Simulation summary

Formula; Symmetry; Functional; Result
CsZnTiOF5; Imma; r2SCAN shifted to the HSE06 gap; "static refractive index n(0) 1.66; high-frequency dielectric constant 2.76; 589 nm refractive index 1.69; long-wavelength Δn 0.247; birefringence at a wavelength of 589 nm 0.288; V-number 30"
Tl4BiCl7; C2/m; r2SCAN shifted to the HSE06 gap + SOC; "static refractive index n(0) 2.20; high-frequency dielectric constant 4.82; 589 nm refractive index 2.49; long-wavelength Δn 0.150; birefringence at a wavelength of 589 nm 0.548; absorption threshold for vertical transitions at α = 1 μm⁻¹ 2.14 eV"
C26H26Cd2N4O10; P-1; r2SCAN+rVV10 shifted to the HSE06 gap; "static refractive index n(0) 1.73; high-frequency dielectric constant 2.99; 589 nm refractive index 1.77; long-wavelength Δn 0.238; birefringence at a wavelength of 589 nm 0.264; V-number 27"
C12H18NiO4; P-1; r2SCAN+rVV10 shifted to the HSE06 gap; "static refractive index n(0) 1.72; high-frequency dielectric constant 2.95; 589 nm refractive index 1.75; long-wavelength Δn 0.315; birefringence at a wavelength of 589 nm 0.350; V-number 27"
MnPaSeS2; P2_1/m; r2SCAN shifted to the HSE06 gap; "static refractive index n(0) 3.43; high-frequency dielectric constant 11.7; 589 nm refractive index 2.96; long-wavelength Δn 0.916; birefringence at a wavelength of 589 nm 1.054; absorption threshold for vertical transitions at α = 1 μm⁻¹ 1.14 eV"
Rb3Sr2PaO6; C2/m; r2SCAN shifted to the HSE06 gap; "static refractive index n(0) 1.79; high-frequency dielectric constant 3.19; 589 nm refractive index 1.81; long-wavelength Δn 0.036; birefringence at a wavelength of 589 nm 0.038; V-number 41"
NaSr2NpO6; P2_1/c; r2SCAN shifted to the HSE06 gap; "static refractive index n(0) 1.95; high-frequency dielectric constant 3.82; 589 nm refractive index 2.01; long-wavelength Δn 0.020; birefringence at a wavelength of 589 nm 0.022; V-number 23"
Rb2KGaBr4; P2/m; r2SCAN+rVV10 shifted to the HSE06 gap; "static refractive index n(0) 1.77; high-frequency dielectric constant 3.13; 589 nm refractive index 1.82; long-wavelength Δn 0.011; birefringence at a wavelength of 589 nm 0.012; V-number 22"
ordered Mg0.5Hg0.5Se; Pna2_1; r2SCAN+rVV10 shifted to the HSE06 gap; "static refractive index n(0) 2.49; high-frequency dielectric constant 6.22; 589 nm refractive index 2.80; long-wavelength Δn 0.024; birefringence at a wavelength of 589 nm 0.049; absorption threshold for vertical transitions at α = 1 μm⁻¹ 1.80 eV"
HfMo2O8; P-3m1; r2SCAN+rVV10 shifted to the HSE06 gap; "static refractive index n(0) 2.02; high-frequency dielectric constant 4.08; 589 nm refractive index 2.07; long-wavelength Δn 0.044; birefringence at a wavelength of 589 nm 0.046; V-number 26"
BaLaCuTe3; Pnma; r2SCAN+rVV10 shifted to the HSE06 gap; "static refractive index n(0) 2.78; high-frequency dielectric constant 7.75; 589 nm refractive index 3.19; long-wavelength Δn 0.091; birefringence at a wavelength of 589 nm 0.161; absorption threshold for vertical transitions at α = 1 μm⁻¹ 1.91 eV"
Be3Mn4Ge3O12S; P-43n; r2SCAN+U shifted to the HSE06 gap; "static refractive index n(0) 1.77; high-frequency dielectric constant 3.13; 589 nm refractive index 1.80; V-number 36; absorption threshold for vertical transitions at α = 1 μm⁻¹ 4.26 eV; computed absorption onset energy minus bandgap 0.18 eV"
LaAgSe2; Pm; r2SCAN+rVV10 shifted to the HSE06 gap; "static refractive index n(0) 2.93; high-frequency dielectric constant 8.56; 589 nm refractive index 3.33; long-wavelength Δn 0.111; birefringence at a wavelength of 589 nm 0.216; absorption threshold for vertical transitions at α = 1 μm⁻¹ 1.50 eV"
CsBiO2; C2/c; r2SCAN shifted to the HSE06 gap; "static refractive index n(0) 1.94; high-frequency dielectric constant 3.78; 589 nm refractive index 2.01; long-wavelength Δn 0.154; birefringence at a wavelength of 589 nm 0.180; V-number 20"
MnSnF6; Fm-3m; r2SCAN+U shifted to the HSE06 gap; "static refractive index n(0) 1.42; high-frequency dielectric constant 2.01; 589 nm refractive index 1.43; V-number 43; absorption threshold for vertical transitions at α = 1 μm⁻¹ 4.60 eV; computed absorption onset energy minus bandgap 0.67 eV"
orthorhombic LaYO3; Pnma; r2SCAN shifted to the HSE06 gap; "static refractive index n(0) 1.97; high-frequency dielectric constant 3.87; 589 nm refractive index 2.00; long-wavelength Δn 0.050; birefringence at a wavelength of 589 nm 0.053; V-number 44"
Y2Te2Se; Ibam; r2SCAN+rVV10 shifted to the HSE06 gap; "static refractive index n(0) 2.88; high-frequency dielectric constant 8.30; 589 nm refractive index 3.33; long-wavelength Δn 0.118; birefringence at a wavelength of 589 nm 0.238; absorption threshold for vertical transitions at α = 1 μm⁻¹ 1.49 eV"
FeIn2Se4; I-42m; r2SCAN+rVV10 shifted to the HSE06 gap; "static refractive index n(0) 2.51; high-frequency dielectric constant 6.28; 589 nm refractive index 2.74; long-wavelength Δn 0.066; birefringence at a wavelength of 589 nm 0.094; absorption threshold for vertical transitions at α = 1 μm⁻¹ 2.23 eV"
C12H8CdI2N2; C2/c; r2SCAN+rVV10 shifted to the HSE06 gap; "static refractive index n(0) 1.97; high-frequency dielectric constant 3.90; 589 nm refractive index 2.07; long-wavelength Δn 0.432; birefringence at a wavelength of 589 nm 0.517; V-number 13"
EuCuSF; P4/nmm; r2SCAN shifted to the HSE06 gap; "static refractive index n(0) 2.37; high-frequency dielectric constant 5.60; 589 nm refractive index 2.56; long-wavelength Δn 0.140; birefringence at a wavelength of 589 nm 0.213; absorption threshold for vertical transitions at α = 1 μm⁻¹ 2.54 eV"
Ca6N3HCl2; P-3m1; r2SCAN shifted to the HSE06 gap; "static refractive index n(0) 2.08; high-frequency dielectric constant 4.33; 589 nm refractive index 2.18; long-wavelength Δn 0.031; birefringence at a wavelength of 589 nm 0.041; V-number 14"
Zn3V2Si4O14; C2/c; r2SCAN+U shifted to the HSE06 gap; "static refractive index n(0) 1.80; high-frequency dielectric constant 3.25; 589 nm refractive index 1.85; long-wavelength Δn 0.091; birefringence at a wavelength of 589 nm 0.135; V-number 18"
RbNaTcO4; I-4; r2SCAN shifted to the HSE06 gap; "static refractive index n(0) 1.63; high-frequency dielectric constant 2.66; 589 nm refractive index 1.64; long-wavelength Δn 0.004; birefringence at a wavelength of 589 nm 0.018; absorption threshold for vertical transitions at α = 1 μm⁻¹ 1.86 eV"
CuC2N3; Cmcm; r2SCAN+rVV10 shifted to the HSE06 gap; "static refractive index n(0) 2.07; high-frequency dielectric constant 4.28; 589 nm refractive index 2.16; long-wavelength Δn 0.896; birefringence at a wavelength of 589 nm 0.989; V-number 15"